Cd2Cu (Fm-3m, no. 225); r2SCAN+SOC; unit cell volume (12 atoms): 239.4 Å³; volume per atom: 19.95 Å³